{"compound": "Sn2GeSi", "space_group": "I-42d", "system": "at 600 K", "method": "r²SCAN", "intragranular κ_lat along the a axis (grain size 100 nm) [W/(m·K)]": 6.0, "single-grain lattice thermal conductivity κl (b axis, 100 nm grain) [W/(m·K)]": 6.0, "lattice thermal conductivity along the c axis within a single 100 nm grain [W/(m·K)]": 5.5}
{"compound": "Dy(SeO3)Cl", "space_group": "Pnma", "system": "at 600 K", "method": "r²SCAN", "intragranular κ_lat along the a axis (grain size 100 nm) [W/(m·K)]": 0.59, "single-grain lattice thermal conductivity κl (b axis, 100 nm grain) [W/(m·K)]": 1.6, "lattice thermal conductivity along the c axis within a single 100 nm grain [W/(m·K)]": 1.0}
{"compound": "Ga2VO4", "space_group": "#74", "system": "temperature: 600 K", "method": "r²SCAN+U", "intragranular κ_lat along the a axis (grain size 100 nm) [W/(m·K)]": 6.1, "single-grain lattice thermal conductivity κl (b axis, 100 nm grain) [W/(m·K)]": 6.9, "lattice thermal conductivity along the c axis within a single 100 nm grain [W/(m·K)]": 6.9}
{"compound": "Sr2PrSbO6", "space_group": "#14", "system": "temperature: 600 K", "method": "r²SCAN", "intragranular κ_lat along the a axis (grain size 100 nm) [W/(m·K)]": 1.4, "single-grain lattice thermal conductivity κl (b axis, 100 nm grain) [W/(m·K)]": 1.3, "lattice thermal conductivity along the c axis within a single 100 nm grain [W/(m·K)]": 1.3}
{"compound": "Cs8Ta6O19", "space_group": "#87", "system": "temperature: 600 K", "method": "r²SCAN", "intragranular κ_lat along the a axis (grain size 100 nm) [W/(m·K)]": 0.38, "single-grain lattice thermal conductivity κl (b axis, 100 nm grain) [W/(m·K)]": 0.38, "lattice thermal conductivity along the c axis within a single 100 nm grain [W/(m·K)]": 0.42}
{"compound": "CoSi(BO3)2", "space_group": "R-3", "system": "at 300 K", "method": "r²SCAN+U", "intragranular κ_lat along the a axis (grain size 100 nm) [W/(m·K)]": 15, "single-grain lattice thermal conductivity κl (b axis, 100 nm grain) [W/(m·K)]": 15, "lattice thermal conductivity along the c axis within a single 100 nm grain [W/(m·K)]": 9.2}
{"compound": "Pb2Ge(SeO3)4", "space_group": "#14", "system": "temperature: 600 K", "method": "r²SCAN", "intragranular κ_lat along the a axis (grain size 100 nm) [W/(m·K)]": 0.95, "single-grain lattice thermal conductivity κl (b axis, 100 nm grain) [W/(m·K)]": 0.75, "lattice thermal conductivity along the c axis within a single 100 nm grain [W/(m·K)]": 0.99}
{"compound": "BaHfSi3O9", "space_group": "#188", "system": "temperature: 600 K", "method": "r²SCAN", "intragranular κ_lat along the a axis (grain size 100 nm) [W/(m·K)]": 1.2, "single-grain lattice thermal conductivity κl (b axis, 100 nm grain) [W/(m·K)]": 1.2, "lattice thermal conductivity along the c axis within a single 100 nm grain [W/(m·K)]": 1.7}